First-principles data

We ran r2SCAN+rVV10 on CeInS₄Si in P1̄, no. 2 and found that its formation energy is -1.3 eV per atom.
When Al₂Cu₈Zn in P1̄, no. 2 is calculated with r2SCAN, the resistivity times mean free path along worst axis is 8.21 ×10⁻¹⁶ Ω m².